First-principles data

Q: What does r2SCAN meta-GGA give for Rb2BeSiO4 (P63mc)?
A: The net magnetic moment is 0.00 μB/formula unit.

Task: estimate the HSE06 hybrid DFT result for rhombohedral YCo2Zn (R3m, No. 160) (remark: another spin order may be lower).
Answer: total magnetic moment per formula unit 3.04 μB

Q: What does r2SCAN+rVV10 give for hexagonal YRu3B2 (P6/mmm, No. 191)?
A: The total magnetic moment is 0.00 μB/formula unit.

Task: estimate the r2SCAN meta-GGA result for tetragonal TiVCo2Sb2 (P-4m2, No. 115) (remark: another spin order may be lower).
Answer: magnetic moment per formula unit 1.00 μB

Q: What does r2SCAN meta-GGA give for tetragonal Rh5IrAs3 (I-4m2, No. 119)?
A: The magnetic moment per formula unit is 0.00 μB.

Q: What does WC give for L12 CrNi3 (Pm-3m, No. 221)?
A: The magnetic moment is 2.21 μB/formula unit.

Task: estimate the r2SCAN+rVV10 result for monoclinic RbKZnI4 (P2_1/m, No. 11).
Answer: net magnetic moment 0.00 μB/formula unit

Task: estimate the rev-vdW-DF2 result for cubic Si(CN2)2 (Pn-3m, No. 224).
Answer: magnetic moment per formula unit 0.00 μB